Calculated properties

- TiCo₂Al₂ [I4/mmm]: r²SCAN (remark: doubtful) atomic volume 13.4 Å³/atom
- C₉H₁₀AsNO₄ [P-1]: r2SCAN+rVV10 effective electron mass at 15° to the [011] direction 2.1 m0, effective electron mass at 7° to the [1−11] direction 6.7 m0, effective electron mass at 3° to the [110] direction 11 m0
- SrCaV₂O₆ [Pmc2₁]: r2SCAN+U formation energy relative to the convex hull 30 meV/atom, mass density 4.84 g/cm3
- Ba2BN2Cl [I4132]: r²SCAN shear modulus 15.0 GPa, tensile modulus 41.0 GPa, ν 0.36, mass density 4.34 g/cm3, bulk modulus under hydrostatic loading 50.3 GPa, universal elastic anisotropy (A_U) 0.28; vs lab value: Ba2BN2Cl (cubic): density 4.44 g/cm³ (173 K, calculated from X-ray cell)
- Sr₃Au₂Sn₄ [C2/m]: r²SCAN theoretical band gap with SOC 0.00 eV
- W₂Mn₃Si [R-3m]: r²SCAN density of states at the Fermi level 0.56 per eV per atom
- CaMnSiO₄ [Cmcm]: r2SCAN+U hole effective mass along [001] 1.4 m0, m_h* along a 14 m0, hole effective mass along b 25 m0
- Ca2Mg(PO4)2·2H2O [P-1], Mg vacancy, in the growth that favours it most: r2SCAN with HSE06 band edges (remark: further charges may be stable) formation energy with the Fermi level at midgap -0.32 eV
- Li₃Bi₂PuSe₆ [C2/m]: HSE06 theoretical smallest valence-to-conduction band separation at the same k-point 2.21 eV
- 4M-yttrium fluoroselenide, fluorine vacancy (V_F), site 2e, (x, y, z) = (0.91, 0.25, 0.69), μ limit with the lowest defect E_form: r2SCAN with HSE06 band edges formation energy E_f of the defect with charge +1 for a Fermi level at the top of the valence band -2.78 eV, formation energy E_f of the defect with charge 0 for a Fermi level at the top of the valence band 0.20 eV
- InB₃O₆ [C2]: r2SCAN shifted to the HSE06 gap index of refraction along b at a wavelength of 589 nm 1.58, real part of the refractive index at 589 nm with the electric field 26° off the a axis 1.59, principal index of refraction at λ = 589 nm with vibration direction 23° from c 1.68
- Fm-3m LiCl(100)/F-43m AlP(110) heterostructure, lattice match 2: r2SCAN+rVV10 with HSE06 band edges band offset VBM(LiCl) − VBM(AlP) -2.80 eV, band offset CBM(LiCl) − CBM(AlP) 2.83 eV
- Zr₂MoSi₂ [P4/mbm]: r²SCAN number of electrons in occupied 4d states per Zr atom 3.1, band center ε_4d − E_F of occupied Zr states -2.49 eV, number of electrons in occupied 4d states per Mo atom 5.4, band center ε_4d − E_F of occupied Mo states -1.95 eV, number of electrons in occupied 3p states per Si atom 2.9, band center ε_3p − E_F of occupied Si states -3.46 eV
- Mg₆Ag₅In [Immm]: r²SCAN interband contribution to ε_2 at 0.5 eV 74, interband contribution to ε_2 at 0.75 eV 36, interband contribution to ε_2 at 1 eV 21, interband contribution to ε_2 at 1.25 eV 23, interband contribution to ε_2 at 1.5 eV 32, interband contribution to ε_2 at 2 eV 22
- SrAgAsO₄ [Cmcm]: r2SCAN+D4 enthalpy of formation -1.84 eV per atom
- ziesite (copper pyrovanadate), (11-1) slab, CuO₃-terminated, with CuO beneath: r²SCAN on-site magnetic moment μ of the outermost Cu atoms 0.59 μB
- Cu₆MnWSe₈ [P-4m2]: HSE06 theoretical bandgap 0.00 eV
- ZrCo₂Ag [Pmma]: r²SCAN mass density 8.53 g/cm3, energy relative to competing phases 114 meV/atom, atomization energy per atom 4.58 eV per atom, D(E_F) 0.59 per eV per atom
- Sr₂Cu₂CoO₂S₂ [I4/mmm]: HSE06 high-frequency dielectric constant 5.53, optical index n 2.35, double refraction 0.053, sub-gap reflectivity R 0.162, electronic polarizability α_e 20.3 Å³ per formula unit
- 1T-niobium disulfide, substitutional nitrogen impurity at the sulfur site (N_S), 1 out of 18: rVV10 substitutional energy 0.83 eV
- CaRhPtGa₂ [P4/nmm]: r²SCAN Ca-3d N(E_F) per eV per Ca atom 0.23, Rh-4d N(E_F) per eV per Rh atom 0.30, Pt-5d N(E_F) per eV per Pt atom 0.23, Ga-4s N(E_F) per eV per Ga atom 0.063, Ga-4p N(E_F) per eV per Ga atom 0.39
- ScNi₂In [P6₃/mmc]: r²SCAN number of electrons in occupied 5p states per In atom 2.7, band center ε_5p − E_F of occupied In states -2.89 eV
- Ru₂MoGa [Fm-3m]: r²SCAN reflectivity (450 nm) 64 %, reflectivity (550 nm) 59 %, reflectivity (633 nm) 57 %, reflectivity (650 nm) 56 %
- CuAs₃ [I-42d]: r²SCAN atomic volume 21.6 Å³/atom
- Zr₂CoGe(001) surface [P2₁/m], 20.6 Å thick film: PBEsol density of electronic states g(E) within roughly 0.2 eV on either side of the Fermi level 0.941 states/eV per atom
- Ba₄CaMg [P4/mmm]: r²SCAN net spin moment 0.00 μB/atom
- MgNbVO₆ [P4₂nm]: r²SCAN mean Bader charge on magnesium atoms 1.77 e, mean Bader charge on niobium atoms 2.89 e, mean Bader charge on vanadium atoms 2.42 e, mean Bader charge on oxygen atoms -1.18 e
- GeH₂I₂ [C2/m]: r2SCAN+rVV10 number of electrons in occupied 4s states per Ge atom 2.0, occupied Ge 4s band center relative to the valence band maximum -6.43 eV, number of electrons in occupied 4p states per Ge atom 1.9, number of electrons in occupied 1s states per H atom 1.0, occupied H 1s band center relative to the valence band maximum -4.97 eV, number of electrons in occupied 5p states per I atom 5.1
- Mg₂Be₂SSe₃ [P3m1]: PET-OMAD-S (machine-learned potential) lowest Γ-point phonon frequency excluding acoustic modes (imaginary reported as negative) 35.29 cm^-1
- CsLiZnSe₂ [I-4m2], keeping the CsLiZnS₂ lattice: r²SCAN (remark: without LO-TO splitting) highest Γ-point phonon frequency 412 cm^-1
- La₃Ir₂Zn₉ [Immm]: r²SCAN interband contribution to ε_2 at 0.5 eV 90, interband contribution to ε_2 at 0.75 eV 58, interband contribution to ε_2 at 1 eV 44, interband contribution to ε_2 at 1.25 eV 32, interband contribution to ε_2 at 1.5 eV 24, interband contribution to ε_2 at 2 eV 16
- NaTiF₄ [Pbcn]: r2SCAN+U shear modulus 24.2 GPa, tensile modulus 63.1 GPa, ν 0.30, mass density 3.08 g/cm3, bulk modulus under hydrostatic loading 52.8 GPa, universal elastic anisotropy (A_U) 1.8